Simulation summary

crystal & symmetry & system & functional & frequency at 50% cumulative lattice thermal conductivity for 100 nm grains [cm^-1] & frequency at 90% cumulative lattice thermal conductivity for 100 nm grains [cm^-1] \\
\hline
CoGa$_{2}$S$_{4}$ & No. 121 & temp. 600 K & r2SCAN & 69 & 125 \\
RbAg2FeV2O8 & P-3 & at 300 K & r2SCAN+U & 45 & 248 \\